Calculated properties

* orthorhombic AgFeS$_2$ (silver iron sulfide) (space group Pmc2$_1$): DFT-r2SCAN density 4.55 g/cm³, cohesive energy 3.79 eV/atom [experimental value: AgFeS2 (chalcopyrite, I-42d): density = 4.53 g/cm³]